DFT results

Formula; Symmetry; Method; Result
Cd2(PO4)F; Pnnm; HSE06 hybrid DFT; "volume of the conventional unit cell (Z = 4) 483.5 Å³; volume per atom 15.11 Å³"
hexagonal BaCu2; P6/mmm; r2SCAN meta-GGA; "unit cell volume 73.70 Å³; number of formula units Z 1"
half-Heusler PtSbSc; -; DFT-LDA; "cell volume V 244.4 Å³; number of atoms in the cell 12"
Gd2S3-type O3Sc2; -; r2SCAN meta-GGA; unit cell volume (Z = 4) 206.5 Å³
Zr4Cu2In5; I4/mmm; r2SCAN meta-GGA; cell volume (Z = 2) 446.4 Å³
cubic Ag4BiPb; F-43m; SevenNet-l3i5 (machine-learned potential); "conventional cell volume 535.1 Å³; number of formula units Z 4"
CrO(PO4); P4/n; r2SCAN+rVV10; "conventional cell volume 152.3 Å³; number of atoms in the cell 14; volume per atom 10.88 Å³"
rhombohedral Au3P2; R-3m; r2SCAN meta-GGA; cell volume (hexagonal axes, 15 atoms) 293.6 Å³